DFT (PBEsol) gives gallium antimonide (GaSb) (P4₂/mnm) a cell volume V of 241.4 Å³ and a number of atoms in the cell of 8.
DFT (PBEsol) predicts that AlTa₄C₃ MAX phase has a cell volume of 201.8 Å³, a number of formula units Z of 2 and a volume per atom of 12.61 Å³.
RPBE predicts that AlGaInSb₃ (P3m1) has a volume of the unit cell of 198.4 Å³ and a number of formula units Z of 1.
B3LYP gives Rb5GeO3(NH)(NH2) (P-1) a cell volume V (Z = 2) of 543.5 Å³.
DFT (PBEsol) gives Ag6InAu (P4/mmm) a unit cell volume (Z = 1) of 137.7 Å³.
r2SCAN meta-GGA gives MoTa₂C₂ (P4/nmm) a conventional cell volume (Z = 2) of 121.3 Å³.
HSE06 hybrid DFT predicts that BaAu2 (P6/mmm) has a unit-cell volume (3 atoms) of 86.40 Å³.
DFT (PBEsol) predicts that Zn₂HgMgTeSe₃ (P1) has a cell volume V of 209.2 Å³ and a number of formula units Z of 1.
HSE06 hybrid DFT predicts that HfZnSb (P4/nmm) has a unit cell volume of 127.3 Å³ and a number of formula units Z of 2.
SevenNet-0 (machine-learned potential) predicts that Zr₂PbCaO₆ (P4mm) has a volume of the conventional unit cell of 150.1 Å³ and a number of formula units Z of 1.
r2SCAN+rVV10 predicts that ilmenite-type lithium niobate has a volume of the conventional unit cell (hexagonal axes, Z = 6) of 329.1 Å³ and a volume per atom of 10.97 Å³.
PET-OMat-S (machine-learned potential) predicts that ZrN (Immm) has a conventional cell volume (4 atoms) of 48.54 Å³.
DFT-LDA gives In₂CuAgNi₂ (P6̄m2) a unit cell volume of 87.75 Å³, a number of formula units Z of 1 and a volume per atom of 14.62 Å³.
PBE+D3(BJ) gives HfTiSe2Te2 (P3m1) a volume of the unit cell of 148.1 Å³ and a number of formula units Z of 1.
r2SCAN meta-GGA gives In₃Ag₂Ba (C2/m) a cell volume V of 947.2 Å³ and a number of atoms in the cell of 36.
r2SCAN meta-GGA gives AlTcGe (I4mm) a volume of the unit cell of 84.66 Å³ and a number of atoms in the cell of 6.
DFT (PBEsol) predicts that GaInHgSe₄ (Aem2) has a unit cell volume of 742.3 Å³ and a number of atoms in the cell of 28.
GFN1-xTB (tight binding) gives In5As4Sb (I-4m2) a conventional cell volume of 588.1 Å³, a number of formula units Z of 2 and a volume per atom of 29.40 Å³.
BLYP predicts that MnCoNiLi₃O₆ (C2) has a unit-cell volume (24 atoms) of 212.4 Å³ and a volume per atom of 8.850 Å³.
r2SCAN meta-GGA predicts that lead dioxide (PbO₂) (Pa3̄) has a unit cell volume (12 atoms) of 196.4 Å³.
r2SCAN meta-GGA predicts that Co₂Si₃P (Pn3̄m) has a unit cell volume of 148.3 Å³ and a number of atoms in the cell of 12.
r2SCAN+U predicts that MnCrTi(PO4)3 (R3c) has a unit cell volume (hexagonal axes, Z = 6) of 1319 Å³.
r2SCAN meta-GGA predicts that chalcopyrite CdGeAs2 (I-42d) has a unit cell volume (Z = 4) of 405.0 Å³.
SevenNet-l3i5 (machine-learned potential) predicts that Li2InSn (Fm-3m) has a conventional cell volume (Z = 4) of 321.0 Å³.
DFT (PBE) gives MnAuAs (P4/nmm) (remark: not the ground state) a unit-cell volume of 107.8 Å³, a number of atoms in the cell of 6 and a volume per atom of 17.96 Å³.
r2SCAN+rVV10 predicts that Ge2WO7 (C2) has a unit-cell volume of 259.4 Å³ and a number of formula units Z of 2.
SevenNet-l3i5 (machine-learned potential) gives Ba2MgRhO6 (Fm-3m) (remark: not the ground state) a volume of the conventional unit cell of 546.8 Å³, a number of atoms in the cell of 40 and a volume per atom of 13.67 Å³.
HSE06 hybrid DFT gives SnU (P6₃/mmc) a conventional cell volume (Z = 2) of 118.5 Å³.
SCAN+rVV10 predicts that ZnAuY₂ (Fm3̄m) has a unit-cell volume (Z = 4) of 356.5 Å³.
PBE+U predicts that CrCuF₆ (P2/c) has a volume of the conventional unit cell of 193.4 Å³, a number of atoms in the cell of 16 and a volume per atom of 12.09 Å³.
r2SCAN meta-GGA predicts that Bi₂SrLi₄ (R3̄m) has a volume of the conventional unit cell (hexagonal axes, Z = 3) of 514.5 Å³.
DFT (PBEsol) predicts that ordered In₀.₇₅Al₀.₂₅As (Pm) has a volume of the conventional unit cell of 213.8 Å³, a number of atoms in the cell of 8 and a volume per atom of 26.72 Å³.